Calculated properties

rhombohedral K4ZnP2 (R-3m, rhombohedral) | r2SCAN+rVV10 | K 3p orbital occupancy per atom 6.0 | band center ε_3p − E_VBM of occupied K states -14.32 eV | Zn 3d orbital occupancy per atom 9.9 | band center ε_3d − E_VBM of occupied Zn states -6.62 eV | P 3p orbital occupancy per atom 4.7 | band center ε_3p − E_VBM of occupied P states -0.85 eV
chalcopyrite GaAs0.5P0.5, arsenic-site vacancy (VAs) | DD-RSH-CAM (remark: further charges may be stable) | (+3/+1) defect level above the top of the valence band 0.10 eV | (+3/+1) defect level below the bottom of the conduction band 2.03 eV | (+1/-1) defect level above the top of the valence band 1.06 eV | (+1/-1) defect level below the bottom of the conduction band 1.07 eV | (-1/-2) defect level above the top of the valence band 1.87 eV | (-1/-2) defect level below the bottom of the conduction band 0.26 eV